Task: estimate the MACE-MPA-0 (machine-learned potential) result for Ba2SrPbO5 [P-42m] (remark: doubtful: the cell and its end members may not have kept one structure).
Answer: alloy formation enthalpy from the P-43m parent compounds Ba3PbO5 and Sr3PbO5 3.945 meV per atom